Calculated properties

r²SCAN+SOC predicts that ScTaP2 (space group I41/amd) has a volume of the unit cell (16 atoms) of 272.0 Å³ and a volume per atom of 17.00 Å³.

MACE-MPA-0 (machine-learned potential) gives CuCo2 (space group P-6m2) a unit cell volume of 135.5 Å³ and a number of formula units Z of 4.